Calculated properties

According to GGA-PBEsol, LiFeBr₄ (space group I4̄, No. 82) has a unit cell volume of 365.6 Å³ and a number of atoms in the cell of 12.
According to GGA-PBEsol, strontiofluorite (SrF₂) has a unit-cell volume (12 atoms) of 191.8 Å³.
According to MACE-MPA-0 (machine-learned potential), CsK₂Ag₃C₆ (space group C2/m, No. 12) has a unit-cell volume of 643.4 Å³, a number of formula units Z of 2 and a volume per atom of 26.81 Å³.
At the PET-OMAD-S (machine-learned potential) level, GaAs (space group P6₃/mmc, No. 194) shows a cell volume of 75.93 Å³ and a number of formula units Z of 2.
At the HSE03 level, Ti8Mo2NiPt (space group I4/mmm) shows a unit cell volume (Z = 2) of 374.5 Å³.
According to optPBE-vdW, Pd₆In₂BiSb (space group P6̄m2, No. 187) has a conventional cell volume (Z = 1) of 202.4 Å³.
According to r²SCAN, Nb₃SnH (space group Ama2, No. 40) has a conventional cell volume of 308.8 Å³ and a number of formula units Z of 4.
At the r²SCAN level, Ag₂ZnPbO₄ (space group I4̄, No. 82) shows a conventional cell volume (Z = 2) of 246.9 Å³ and a volume per atom of 15.43 Å³.
According to LDA, TiNb (space group Pm3̄m, No. 221) has a cell volume V of 32.78 Å³, a number of formula units Z of 1 and a volume per atom of 16.39 Å³.
At the GGA-PBEsol level, ordered Sn₀.₅Ge₀.₅Pb₃ (space group Pmm2, No. 25) shows a cell volume V of 303.0 Å³ and a number of atoms in the cell of 8.
According to r²SCAN, La₂CuGa₃ (space group P6̄m2, No. 187) has a volume of the unit cell of 139.6 Å³ and a number of atoms in the cell of 6.
According to r²SCAN, BaZnAl₄Si₂ (space group R3m, No. 160) has a cell volume (hexagonal axes, Z = 3) of 535.4 Å³ and a volume per atom of 22.31 Å³.
At the rev-vdW-DF2 level, PtSiSe₂TeS (space group Cm, No. 8) shows a unit-cell volume of 268.5 Å³ and a number of formula units Z of 2.
At the GFN1-xTB (tight binding) level, GaN shows a unit cell volume of 51.83 Å³ and a number of formula units Z of 2.
At the r²SCAN level, ZrTiN2 (space group P-6m2) shows a volume of the conventional unit cell (4 atoms) of 43.27 Å³.
At the GGA-PBEsol level, RbNiCl3 (space group P63/mmc) (remark: not the ground state) shows a unit-cell volume of 237.9 Å³, a number of formula units Z of 2 and a volume per atom of 23.79 Å³.